Compound & Space group & Functional & Mean interband ε2 from 800 to 2500 nm \\
\hline
La₃IrNSe & P2₁/m & r²SCAN+rVV10 & 6.5 \\